Rb14Fe17O32 (space group R32) was studied in r2SCAN+U, where its ρ_calc equals 4.12 g/cm³. Within r2SCAN+rVV10, K2Sc2NpSe6 (space group C2/m) is found to have a K 3p orbital occupancy per atom of 6.0, a K 3p-band center vs. VBM (occupied states) of -13.27 eV, a Sc 3d orbital occupancy per atom of 1.6, a Np 6d orbital occupancy per atom of 2.3, a Np 5f orbital occupancy per atom of 4.0 and a Np 5f-band center vs. VBM (occupied states) of -0.47 eV. Within r2SCAN+rVV10, ScAlSe3 (space group Ama2) is found to have a Sc 3d orbital occupancy per atom of 1.6, an Al 3p orbital occupancy per atom of 1.7, a Se 4p orbital occupancy per atom of 4.7 and a Se 4p-band center vs. VBM (occupied states) of -2.14 eV. SnSiSe3 (space group P21/c) was studied in rVV10, where its formation energy from the elements equals -0.41 eV/atom. Holes in Ca2AlNbO6 (space group P21/c) was studied in HSE06 with spin–orbit coupling, where its maximum power factor divided by relaxation time at 300 K equals 27 ×10¹⁰ W/(m K² s), its maximum power factor divided by relaxation time at 600 K equals 41 ×10¹⁰ W/(m K² s) and its maximum power factor divided by relaxation time at 900 K equals 45 ×10¹⁰ W/(m K² s). Tin-119 Mössbauer spectra of Sr2AuSn (space group P21/m) was studied in DFT (r2SCAN), where its Sn isomer shift relative to CaSnO3 or SnO2 equals 1.95 mm/s, its nuclear quadrupole splitting of Sn equals 0.85 mm/s, its principal component of the electric field gradient at the tin site equals -9.57 ×10²¹ V/m² and its tin electric field gradient (EFG) asymmetry parameter equals 0.64. Ru5CoNi2 (space group I4/mmm) was studied in PBEsol+DMFT, where its highest long-lived on-site d-electron moment in the paramagnetic (PM) phase equals 0.914 μB, its largest instantaneous d-shell magnetic moment equals 1.676 μB and its quasiparticle mass renormalization equals 1.781. Within r2SCAN+rVV10, wurtzite AlP (space group P63mc) is found to have a computed Eg^dir of 2.90 eV. In the lab, AlP (zincblende, F-43m) shows a smallest direct gap of 3.63 eV (4 K, optical).